At the r²SCAN level, PdNi2Cr in P4/mmm shows an E above hull of 98 meV/atom, a cohesive energy of the solid of 4.20 eV per atom, a density of states at the Fermi energy of 0.79 per eV per atom, a bare electronic specific heat coefficient γ of 7.40 mJ/(mol K²) and a ρ of 9.32 g cm⁻³.

According to r²SCAN, Dy(HCO2)3 in R3m has a vibrational contribution to the entropy at 50 K of 12 J/(mol K), a vibrational contribution to the entropy at 100 K of 51 J/(mol K), a vibrational contribution to the entropy at 200 K of 131 J/(mol K), a vibrational contribution to the entropy at 298 K of 195 J/(mol K), a vibrational contribution to the entropy at 600 K of 335 J/(mol K) and a vibrational contribution to the entropy at 1000 K of 465 J/(mol K).

At the PBEsol+DMFT level, TaNbW2 in Fm-3m shows a linear specific heat coefficient γ of 6.596 mJ/(mol K²).

At the r²SCAN level, Pt8Mg11Y17 in Pmmm shows an E above hull of 6 meV/atom, a cohesive energy of the solid of 4.44 eV per atom, a density of states at the Fermi energy of 0.73 per eV per atom, a bare electronic specific heat coefficient γ of 61.6 mJ/(mol K²), a ρ of 6.12 g cm⁻³ and a SOC-corrected formation energy of -0.697 eV per atom.

According to PBEsol+DMFT, MoZn3 in Pm-3m has a linear specific heat coefficient γ of 3.076 mJ/(mol K²).

According to r²SCAN, Al2Ir2Mn2TaTi in P-4m2 has an E above hull of 21 meV/atom, a cohesive energy of the solid of 5.72 eV per atom, a density of states at the Fermi energy of 0.05 per eV per atom, a bare electronic specific heat coefficient γ of 1.04 mJ/(mol K²), a ρ of 11.69 g cm⁻³ and a SOC-corrected formation energy of -0.658 eV per atom.

At the PBEsol+DMFT level, Sn2TiSe6 in R-3 shows a linear specific heat coefficient γ of 8.154 mJ/(mol K²).

According to r²SCAN, Sr2Pt4P3 in I-4m2 has an E above hull of 12 meV/atom, a cohesive energy of the solid of 5.09 eV per atom, a density of states at the Fermi energy of 0.53 per eV per atom, a bare electronic specific heat coefficient γ of 11.25 mJ/(mol K²), a ρ of 10.26 g cm⁻³ and a SOC-corrected formation energy of -1.011 eV per atom.

At the PBEsol+DMFT level, Pd6AgAu3Sn2 in Cm shows a linear specific heat coefficient γ of 8.10 mJ/(mol K²).

According to r2SCAN+rVV10, Pd2Ba3Sb3 in Cmcm has an E above hull of 20 meV/atom, a cohesive energy of the solid of 4.06 eV per atom, a density of states at the Fermi energy of 0.22 per eV per atom, a bare electronic specific heat coefficient γ of 4.16 mJ/(mol K²), a ρ of 6.53 g cm⁻³ and a SOC-corrected formation energy of -1.060 eV per atom.

At the PBEsol+DMFT level, Ni2LaAs2 in I4/mmm (+1.5% biaxial strain in the (001) plane) shows a linear specific heat coefficient γ of 5.280 mJ/(mol K²).

According to r²SCAN, Sr2NH in R-3m has a heat capacity at constant volume (50 K) of 20.4 J/(mol K), a heat capacity at constant volume (100 K) of 44.0 J/(mol K), a heat capacity at constant volume (200 K) of 68.4 J/(mol K), a heat capacity at constant volume (298 K) of 80.8 J/(mol K), a heat capacity at constant volume (600 K) of 94.0 J/(mol K) and a heat capacity at constant volume (1000 K) of 97.6 J/(mol K).

According to r²SCAN, Pd4Mg9Y11 in Cmmm has an E above hull of 0.0 meV/atom, a cohesive energy of the solid of 3.62 eV per atom, a density of states at the Fermi energy of 0.88 per eV per atom, a bare electronic specific heat coefficient γ of 50.2 mJ/(mol K²) and a ρ of 4.41 g cm⁻³.

According to PBEsol+DMFT, the (101) surface of CoGe2 in I4/mcm (3.8 Å film) has a linear specific heat coefficient γ of 9.804 mJ/(mol K²).

According to PBEsol+DMFT, the (110) surface of RhZn in Pm-3m (6.3 Å film) has a linear specific heat coefficient γ of 4.272 mJ/(mol K²).

At the r²SCAN level, Mn3Al4Si2 in C2 shows an E above hull of 95 meV/atom, a cohesive energy of the solid of 3.92 eV per atom, a density of states at the Fermi energy of 0.42 per eV per atom, a bare electronic specific heat coefficient γ of 8.82 mJ/(mol K²) and a ρ of 4.69 g cm⁻³.

At the r²SCAN level, Ga4Au3Ca2 in Cmce shows an E above hull of 85 meV/atom, a cohesive energy of the solid of 3.40 eV per atom, a density of states at the Fermi energy of 0.40 per eV per atom, a bare electronic specific heat coefficient γ of 8.46 mJ/(mol K²), a ρ of 8.91 g cm⁻³ and a SOC-corrected formation energy of -0.553 eV per atom.

At the r²SCAN level, Ag3Sb shows a volume change on formation from the elements of -6.73 %, a ΔHf of 16.92 kJ/mol, an energy above the convex hull of competing phases of 16.8 kJ/mol, an E-modulus of 53.7 GPa, a B0 of 84 GPa and an elastic shear modulus of 19 GPa.

At the r²SCAN level, Al5Cu4Fe in P4/mmm shows an E above hull of 35 meV/atom, a cohesive energy of the solid of 4.04 eV per atom, a density of states at the Fermi energy of 0.20 per eV per atom, a bare electronic specific heat coefficient γ of 4.6 mJ/(mol K²) and a ρ of 5.84 g cm⁻³.

According to r²SCAN, AuNi2FeN in P4/mmm has an E above hull of 0.0 meV/atom, a cohesive energy of the solid of 4.53 eV per atom, a density of states at the Fermi energy of 0.60 per eV per atom, a bare electronic specific heat coefficient γ of 7.05 mJ/(mol K²), a ρ of 11.27 g cm⁻³ and a SOC-corrected formation energy of -0.101 eV per atom.

According to PBEsol+DMFT, MnSi in Pm-3m has a linear specific heat coefficient γ of 6.276 mJ/(mol K²). As measured, MnSi (P213) has a Sommerfeld coefficient of 38 mJ/(mol K²) (early sample of moderate quality, heat capacity).

According to r2SCAN+rVV10, Cs4MnSe4 in Ccce has a vibrational contribution to the entropy at 50 K of 123.3 J/(mol K), a vibrational contribution to the entropy at 100 K of 241.2 J/(mol K), a vibrational contribution to the entropy at 200 K of 381.6 J/(mol K), a vibrational contribution to the entropy at 298 K of 468.0 J/(mol K), a vibrational contribution to the entropy at 600 K of 622.8 J/(mol K) and a vibrational contribution to the entropy at 1000 K of 737.1 J/(mol K).

According to r²SCAN, LiK2BO3 in C2 has a heat capacity at constant volume (50 K) of 29.4 J/(mol K), a heat capacity at constant volume (100 K) of 65.8 J/(mol K), a heat capacity at constant volume (200 K) of 103.6 J/(mol K), a heat capacity at constant volume (298 K) of 125.3 J/(mol K), a heat capacity at constant volume (600 K) of 155.4 J/(mol K) and a heat capacity at constant volume (1000 K) of 166.6 J/(mol K).

According to r²SCAN, SnNi2Tb2 in P4/mbm (remark: 4f levels left out) has an E above hull of 21 meV/atom, a density of states at the Fermi energy of 0.55 per eV per atom, a bare electronic specific heat coefficient γ of 6.45 mJ/(mol K²), a ρ of 9.33 g cm⁻³ and a SOC-corrected formation energy of -0.596 eV per atom.

According to r²SCAN, FrTl2In in P21/m has an E above hull of 28 meV/atom, a density of states at the Fermi energy of 0.49 per eV per atom, a bare electronic specific heat coefficient γ of 4.64 mJ/(mol K²), a ρ of 8.04 g cm⁻³ and a SOC-corrected formation energy of -0.152 eV per atom.

At the r²SCAN level, Rh2FeZr3 in P4/mmm shows an E above hull of 54 meV/atom, a cohesive energy of the solid of 6.01 eV per atom, a density of states at the Fermi energy of 0.71 per eV per atom, a bare electronic specific heat coefficient γ of 10.08 mJ/(mol K²) and a ρ of 8.57 g cm⁻³.

At the r2SCAN, quasi-harmonic to first order, at constant pressure, with the electrons' part, if any level, PbPd in P6_3/mmc shows a heat capacity at constant pressure at 300 K (r2SCAN) of 51.0 J/(mol K).

According to PBEsol+DMFT, Pt2Nb2S6TeSe in Cm has a linear specific heat coefficient γ of 10.69 mJ/(mol K²).

At the r²SCAN level, Pd4MnBa2As3 in P-4m2 shows an E above hull of 92 meV/atom, a cohesive energy of the solid of 4.00 eV per atom, a density of states at the Fermi energy of 0.50 per eV per atom, a bare electronic specific heat coefficient γ of 11.8 mJ/(mol K²) and a ρ of 7.73 g cm⁻³.

According to r²SCAN, IrFe14Cr in Cmmm has an E above hull of 14 meV/atom, a cohesive energy of the solid of 4.78 eV per atom, a density of states at the Fermi energy of 0.49 per eV per atom, a bare electronic specific heat coefficient γ of 18.2 mJ/(mol K²), a ρ of 8.85 g cm⁻³ and a SOC-corrected formation energy of -0.034 eV per atom.

According to r²SCAN, Pu2Pd2In in P4/mbm has a heat capacity at constant volume (50 K) of 77.0 J/(mol K), a heat capacity at constant volume (100 K) of 109.0 J/(mol K), a heat capacity at constant volume (200 K) of 120.5 J/(mol K), a heat capacity at constant volume (298 K) of 122.5 J/(mol K), a heat capacity at constant volume (600 K) of 124.0 J/(mol K) and a heat capacity at constant volume (1000 K) of 124.5 J/(mol K).

According to r²SCAN, Al2Ca8Ge in Immm has an E above hull of 85 meV/atom, a cohesive energy of the solid of 2.76 eV per atom, a density of states at the Fermi energy of 0.33 per eV per atom, a bare electronic specific heat coefficient γ of 8.7 mJ/(mol K²) and a ρ of 2.19 g cm⁻³.